{"formula": "LaRh2GaSi", "sg": "P4/nmm", "xc": "DFT-r2SCAN", "ε′(633 nm)": -0.24, "imaginary permittivity ε″ at 633 nm": 16}
{"formula": "HfZn2Ga", "sg": "P4/mmm", "xc": "DFT-r2SCAN", "size of the Zn NMR quadrupolar coupling CQ [MHz]": 14.6, "highest pure quadrupole resonance frequency of zinc [MHz]": 4.36, "principal EFG component Vzz at the Ga site [×10²¹ V/m²]": 10.2, "(Vxx − Vyy)/Vzz at the Ga site": 0.00, "size of the Ga NMR quadrupolar coupling CQ [MHz]": 42.0, "highest pure quadrupole resonance frequency of gallium [MHz]": 21.0}
{"formula": "RhPt6Ag", "sg": "P4/mmm", "xc": "DFT-r2SCAN", "partial DOS of Rh 4d states at EF per eV and Rh atom": 1.19, "partial DOS of Pt 5d states at EF per eV and Pt atom": 0.98, "partial DOS of Ag 4d states at EF per eV and Ag atom": 0.10}
{"formula": "MgCdTe2", "sg": "I-42d", "case": "mobile electrons", "xc": "r²SCAN+SOC", "S at carrier concentration 1e+18 cm⁻³ and T = 300 K [μV K⁻¹]": -262, "S at carrier concentration 1e+19 cm⁻³ and T = 300 K [μV K⁻¹]": -100, "S at carrier concentration 1e+20 cm⁻³ and T = 300 K [μV K⁻¹]": -26}
{"formula": "RhPd4Pt4", "sg": "I4/mmm", "xc": "DFT-r2SCAN", "unscreened free-electron (Drude) plasma energy [eV]": 6.31, "lowest principal unscreened plasma frequency [eV]": 6.20, "plasmonic quality factor −ε1/ε2 at 633 nm": 0.98, "percentage of solar radiation absorbed by an opaque slab [%]": 22, "daylight transmittance of a 10 nm film [%]": 18, "bandwidth of hyperbolic dispersion [eV]": 0.00}
{"formula": "BaCa3Rh", "sg": "Pmma", "xc": "DFT-r2SCAN", "E_form [eV atom⁻¹]": -0.2}
{"formula": "Zn3BeS4", "sg": "I-42m", "case": "temperature: 600, bands: hse06, carriers: electrons, doping: 19", "xc": "AMSET without the carriers' screening of phonons (r²SCAN's bands fitted to HSE06's, with spin-orbit coupling)", "AMSET-predicted Seebeck coefficient α at 600 K for 10¹⁹ cm⁻³ electron doping [μV K⁻¹]": -229, "(S²σ)_max (n-type, T = 600 K, AMSET) [μW/(cm K²)]": 10.5, "peak n-type thermoelectric power factor S²σ at 600 K along the most favorable axis, from AMSET [μW/(cm K²)]": 11.9, "AMSET peak σS² along the most favourable axis divided by σS² along the least favourable axis at equal n-type doping and 600 K": 1.1, "peak n-type ZT at 600 K with an assumed lattice thermal conductivity": 0.25}
{"formula": "ThRuSi3", "sg": "I4mm", "xc": "DFT-r2SCAN", "ħω_p,a [eV]": 3.5, "ħω_p,c [eV]": 4.1}
{"formula": "RbLi2SbBr6", "sg": "R-3", "case": "-0.8% biaxial strain in the (0001) plane", "xc": "DFT-HSE06", "calculated minimum direct band gap [eV]": 3.768, "elastic strain energy [meV atom⁻¹]": 0.457, "average of the two in-plane principal stresses (tension taken as positive) [GPa]": -0.267}
{"formula": "LiPdSn", "sg": "P4/nmm", "xc": "r²SCAN+rVV10", "magnetization M [μB/atom]": 0.0}
{"formula": "LaCuSn", "sg": "P63/mmc", "case": "(0001) surface, ending in half a plane of La over CuSn", "xc": "DFT-r2SCAN", "direction-averaged surface stress (tensile positive) [N/m]": 0.2}
{"formula": "Sc3Rh2Ag", "sg": "P4/mmm", "xc": "DFT-r2SCAN", "elastic constant C11 [GPa]": 189, "elastic constant C12 [GPa]": 88.4, "elastic constant C13 [GPa]": 91.8, "elastic constant C33 [GPa]": 157, "elastic constant C44 [GPa]": 49.3, "elastic constant C66 [GPa]": 40.2}
{"formula": "InB4PSbAs3", "sg": "P1", "xc": "DFT-PBEsol", "electron effective mass m* [mₑ]": 0.33}
{"formula": "ScTi3", "sg": "Cmcm", "xc": "DFT-r2SCAN", "remark": "metallic, and in good metals electrons carry most of the heat", "electronic contribution to the thermal conductivity at room temperature (Wiedemann–Franz law) [W/m-K]": 15, "bulk-to-shear modulus ratio": 1.85, "longitudinal speed of sound [km s⁻¹]": 6.32, "shear-wave speed cs [km s⁻¹]": 3.54, "average elastic wave velocity vm [km s⁻¹]": 3.94, "Debye temp. [K]": 441, "κph,min [W/m-K]": 1.1}
{"formula": "CaMnSi", "sg": "P4/nmm", "xc": "DFT-r2SCAN", "hydrostatic pressure coefficient of the energy gap [meV/GPa]": -33.0, "calculated band-gap deformation potential dE_g/d ln V [eV]": 1.92, "calculated derivative of the smallest direct gap with respect to ln V [eV]": 1.86, "logarithmic volume derivative of the magnetic moment": 0.39, "bulk modulus (K) [GPa]": 58.1}
{"formula": "PuPd5", "sg": "Cmmm", "xc": "DFT-r2SCAN", "mean interband ε″ (800–2500 nm)": 34}
{"formula": "La2Cu2O5", "sg": "Pbam", "xc": "DFT-r2SCAN", "magnetization M [μB/atom]": 0.0}
{"formula": "Ti3SiN2", "sg": "P63/mmc", "case": "dilute boron-on-nitrogen substitution", "xc": "DFT-r2SCAN", "remark": "with a chemical potential of -2.68 eV for the replaced atom", "enthalpy of solution from the pure element [eV]": -0.20}
{"formula": "SrB4O6F2", "sg": "P-1", "xc": "DFT-r2SCAN", "effective hole mass along a direction 5 degrees from the crystallographic b axis [mₑ]": 9.2, "hole effective mass at 5 degrees from the direction perpendicular to the bc plane [mₑ]": 22}
{"formula": "PdAs2", "sg": "C2/c", "xc": "DFT-r2SCAN", "bulk-to-shear modulus ratio": 1.91, "longitudinal speed of sound [km s⁻¹]": 4.60, "shear-wave speed cs [km s⁻¹]": 2.55, "average elastic wave velocity vm [km s⁻¹]": 2.84, "Debye temp. [K]": 312, "κph,min [W/m-K]": 0.73}
{"formula": "ZrCu2Zn10", "sg": "Fmmm", "xc": "DFT-r2SCAN", "nearest-neighbour bond length d(Cu–Zn) [angstrom]": 2.47, "first-neighbor distance r(Zn–Zn) [angstrom]": 2.49, "nearest-neighbour bond length d(Zr–Zn) [angstrom]": 2.99}
{"formula": "MgSi2B12 (100) surface", "sg": "Pnma", "case": "Mg termination above 2 Si, from the bulk band edges", "xc": "DFT-HSE06", "surface electron affinity (EA) [eV]": 3.0}
{"formula": "MgZn3S4", "sg": "P-43m", "xc": "r²SCAN+D4", "lowest zone-centre optic mode frequency (negative when imaginary) [1/cm]": 91.26, "relative permittivity εr (electronic contribution, averaged over directions)": 4.970, "orientationally averaged refractive index in the long-wavelength limit": 2.229, "birefringence n∥ − n⊥ relative to the optic axis": 0.000}
{"formula": "TlPbTeI", "sg": "R3m", "xc": "rSCAN", "atomic volume [A^3/atom]": 39}